Simulation summary

We ran r²SCAN with HSE06's shift on amorphous Sb₄₂Te₅₈ (remark: a learned potential made the glass) and found that its n (λ = 1550 nm) is 4.923. When amorphous Si₁₆Sb₁₀Te₅₇Se₁₇ is calculated with r²SCAN with HSE06's shift (remark: a learned potential made the glass), the n (λ = 1550 nm) is 3.510. When amorphous Sb38As20Te42 is calculated with r²SCAN with HSE06's shift (remark: a learned potential made the glass), the n (λ = 1550 nm) is 5.126. When amorphous Ge28Te47S25 is calculated with r²SCAN with HSE06's shift (remark: a learned potential made the glass), the n (λ = 1550 nm) is 3.386.